Simulation summary

Crystal; Symmetry; Theory; Result
Sr3RhO6; C2/m; DFT (r2SCAN); "magnetic transition temperature (MFA) 54 K; Curie–Weiss temperature -122 K"
hexagonal Laves phase ZrV2; -; DFT (r2SCAN); "magnetic transition temperature (MFA) 441 K; Curie–Weiss temperature -173 K; magnon band width 361 meV"
monoclinic V2S3; #11; DFT (r2SCAN); "magnetic transition temperature (MFA) 589 K; Curie–Weiss temperature 299 K; magnon band width 321 meV; spin-wave velocity vsw (maximum) 19 km s⁻¹"
monoclinic Co2SbTe3; #6; DFT (r2SCAN); "magnetic transition temperature (MFA) 293 K; Curie–Weiss temperature 292 K; magnon band width 382 meV"